Calculated properties

r2SCAN-L predicts that HfZr₃In₂ in P3̄m1, No. 164 has a unit cell volume of 133.4 Å³, a number of formula units Z of 1 and a volume per atom of 22.24 Å³.